With PBEsol, we obtain for molybdenum iron boride (space group #127) a volume of the unit cell of 102.2 Å³ and a number of atoms in the cell of 10. Calculations on B2 CoTi (space group #221) with PBEsol yield a volume of the unit cell (2 atoms) of 25.36 Å³ and a volume per atom of 12.68 Å³. With PET-OMAD-S (machine-learned potential), we obtain for MgCdTe$_{2}$ (space group #156) a volume of the unit cell of 135.2 Å³, a number of formula units Z of 1 and a volume per atom of 33.81 Å³. Calculations on Hf$_{3}$TiN$_{4}$ (space group #221) with PBEsol yield a volume of the unit cell of 87.76 Å³ and a number of atoms in the cell of 8. Calculations on magnesium thioindate (space group #227) with r2SCAN+rVV10 yield a volume of the unit cell (56 atoms) of 1247 Å³ and a volume per atom of 22.27 Å³. Calculations on LaRu$_{2}$Si$_{2}$N (space group #139) with PBEsol yield a volume of the unit cell of 189.5 Å³ and a number of atoms in the cell of 12. Calculations on Hf$_{5}$IrGa$_{2}$ (space group #139) with vdW-DF-C09 yield a volume of the unit cell of 292.2 Å³, a number of formula units Z of 2 and a volume per atom of 18.26 Å³. With HSEsol, we obtain for RaCaI$_{4}$ (space group #13) a volume of the unit cell of 532.2 Å³, a number of atoms in the cell of 12 and a volume per atom of 44.35 Å³. With rSCAN, we obtain for cubic SrHfO3 (space group Pm-3m) a volume of the unit cell of 68.95 Å³ and a number of atoms in the cell of 5. Calculations on Cs4RbNaAs2 (space group Amm2) with PET-OMAD-S (machine-learned potential) yield a volume of the unit cell of 661.2 Å³, a number of atoms in the cell of 16 and a volume per atom of 41.33 Å³. With r2SCAN+rVV10, we obtain for RuOI$_{2}$ (space group #71) a volume of the unit cell of 194.7 Å³ and a number of formula units Z of 2. Calculations on Ba3Sc4Sn4 (space group I4/mmm) with r²SCAN yield a volume of the unit cell of 725.6 Å³ and a number of atoms in the cell of 22.